Compound  Symmetry  Functional  Electronic heat capacity coefficient [mJ/(mol K²)]  expt.
Co  Fm-3m  PBEsol+DMFT  13.01  Co (P63/mmc): Sommerfeld coefficient = 4.75 mJ/(mol K²) (low-temperature specific heat)